First-principles data

## CaAl12 [I4/mmm]
r2SCAN results
ε2^inter(3 eV): 8.5
ε2^inter(5 eV): 2.3

## Mg4NiGa [I4/mcm]
r2SCAN results
ε2^inter(0.5 eV): 54
ε2^inter(0.75 eV): 59
ε2^inter(1 eV): 45
ε2^inter(1.25 eV): 30
ε2^inter(1.5 eV): 26
ε2^inter(2 eV): 15

## YTi2Ir3 [P4/mmm]
r2SCAN results
ε2^inter(3 eV): 22
ε2^inter(5 eV): 13

## RhInSn [F-43m]
r2SCAN results
ε2^inter(3 eV): 16
ε2^inter(5 eV): 7.1

## Ho2CuGe6 [Amm2]
r2SCAN results
ε2^inter(0.5 eV): 78
ε2^inter(0.75 eV): 74
ε2^inter(1 eV): 53
ε2^inter(1.25 eV): 35
ε2^inter(1.5 eV): 31
ε2^inter(2 eV): 24

## Ni3PtTe8 [C2/m]
r2SCAN+rVV10 results
ε2^inter(0.5 eV): 65
ε2^inter(0.75 eV): 49
ε2^inter(1 eV): 40
ε2^inter(1.25 eV): 35
ε2^inter(1.5 eV): 32
ε2^inter(2 eV): 23

## YSc2Cu4Ge2Si2 [Immm]
r2SCAN results
ε2^inter(0.5 eV): 35
ε2^inter(0.75 eV): 21
ε2^inter(1 eV): 16
ε2^inter(1.25 eV): 16
ε2^inter(1.5 eV): 16
ε2^inter(2 eV): 21

## Y3RhAg2 [Cmmm]
r2SCAN results
ε2^inter(0.5 eV): 53
ε2^inter(0.75 eV): 24
ε2^inter(1 eV): 14
ε2^inter(1.25 eV): 12
ε2^inter(1.5 eV): 9.5
ε2^inter(2 eV): 7.1

## HTeSe2 [C2/m]
r2SCAN+rVV10 results
ε2^inter(0.5 eV): 20
ε2^inter(0.75 eV): 13
ε2^inter(1 eV): 6.0
ε2^inter(1.25 eV): 4.4
ε2^inter(1.5 eV): 5.6
ε2^inter(2 eV): 5.2

## MgAu11 [Cmmm]
r2SCAN results
ε2^inter(0.5 eV): 105
ε2^inter(0.75 eV): 28
ε2^inter(1 eV): 13
ε2^inter(1.25 eV): 7.3
ε2^inter(1.5 eV): 4.6
ε2^inter(2 eV): 2.4

## HfAl2 [I41/amd]
r2SCAN results
ε2^inter(3 eV): 17
ε2^inter(5 eV): 10

## LuCd3 [Cmcm]
r2SCAN results
ε2^inter(0.5 eV): 64
ε2^inter(0.75 eV): 46
ε2^inter(1 eV): 35
ε2^inter(1.25 eV): 29
ε2^inter(1.5 eV): 24
ε2^inter(2 eV): 16

## Pd2Cu [I4/mmm]
r2SCAN results
ε2^inter(3 eV): 9.6
ε2^inter(5 eV): 6.1

## TiTa5C3 [C2/m]
r2SCAN results
ε2^inter(3 eV): 16
ε2^inter(5 eV): 9.5

## HfZr4Cu [P4/mmm]
r2SCAN results
ε2^inter(0.5 eV): 91
ε2^inter(0.75 eV): 72
ε2^inter(1 eV): 45
ε2^inter(1.25 eV): 34
ε2^inter(1.5 eV): 31
ε2^inter(2 eV): 18

## Y3PdSn3Ge2 [P-62m]
r2SCAN results
ε2^inter(3 eV): 15
ε2^inter(5 eV): 8.4